Computed values

Ba3Al2P4 (Pnma), (101) surface, ending in 2 Ba over Ba, from the bulk band edges
functional: DFT-HSE06
surface ionization energy: 3.10 eV

MnFeO(BO3) (Pnma), (110) surface, ending in half a plane of O over O, from the bulk band edges
functional: DFT-HSE06
surface ionization energy: 5.19 eV

(011)-oriented monoclinic MnF5 surface (P21), F termination above F and F, from the bulk band edges
functional: r2SCAN+rVV10
remark: The electron affinity lies outside the usual range, so it may be wrong
surface ionization energy: 9.62 eV

(11-1)-oriented monoclinic VZrO4 surface (P2/c), O termination above 2 O, from the bulk band edges
functional: r2SCAN+U
surface ionization energy: 6.03 eV

(110)-oriented orthorhombic RbPSe6 surface (Pca21), RbSe termination above 2 Se, from the bulk band edges
functional: DFT-HSE06
surface ionization energy: 5.69 eV

arsenic selenide, freestanding sheet, -1.2% biaxial strain in its plane
functional: rev-vdW-DF2
ionization energy: 5.14 eV

SnS2 (Fd-3m), (111) surface
functional: r2SCAN+rVV10
surface ionization energy: 6.01 eV
expt.: SnS2 (P-3m1): surface ionisation energy 6.54 eV

(110)-oriented tetragonal AgBSe2 surface (I-42d), 4.0 Å film
functional: vdW-DF-C09
surface ionization energy: 5.99 eV

(11-20)-oriented rhombohedral Sn2CdPb2S5 surface (R-3m), 4.1 Å film
functional: DFT-PBEsol
surface ionization energy: 4.85 eV

(10-1)-oriented monoclinic NbS4 surface (C2/c), S termination above 2 S and S, from the bulk band edges
functional: DFT-HSE06
surface ionization energy: 5.19 eV

(010)-oriented orthorhombic LaAsS surface (Pnma), 7.9 Å film
functional: DFT-PBEsol
surface ionization energy: 4.30 eV

(001)-oriented monoclinic VCu3Ba2S6 surface (C2/c), Cu termination above S, from the bulk band edges
functional: DFT-r2SCAN
surface ionization energy: 4.46 eV